Computed values

lithium manganese tin oxide (LiMn2SnO6) (P1, No. 1); r²SCAN+U; magnetic moment: 0.70 μB per atom
NaCe2N3 (Immm); r2SCAN; volume: 15.6 Å³ per atom
scandium platinum silicide (ScPt2Si) (Cmcm, No. 63); r²SCAN+SOC (remark: The undoped crystal's own electrons and holes change the coefficient by 10 μV/K or more up to 10²¹ per cm³ at 300 K, up to 10²¹ at 600 K and up to 10²¹ at 900 K, and the second set's often at heavier doping and lower temperature too. Those values hang on the overlap, and on giving electrons and holes the same relaxation time); undoped carriers of each sign (300 K): 5.6e+21 per cm³; undoped carriers of each sign (600 K): 5.6e+21 per cm³; undoped carriers of each sign (900 K): 5.6e+21 per cm³
C2SSc6 (P-31m, No. 162); r2SCAN; resistivity times mean free path along worst axis: 27.8 ×10⁻¹⁶ Ω m²
rubidium lead scandium bromide (RbPbScBr6) (P-31c, No. 163); r²SCAN+rVV10; electron mass (in the ab plane): 32 m_e
HfPt2Zn3 intermetallic (P6/mmm, No. 191); r2SCAN; states at Fermi level with spin-orbit coupling: 0.54 per eV per atom; cohesive energy with spin-orbit coupling: 4.09 eV/atom
magnesium silicide (MgSi) (P21/m, No. 11); r2SCAN; interband ε2 (3 eV): 28; interband ε2 (5 eV): 7.1
MnRu5 intermetallic (P-62m, No. 189), 99Ru Mössbauer resonance; r2SCAN; mean isomer shift against Ru metal: 0.04 mm/s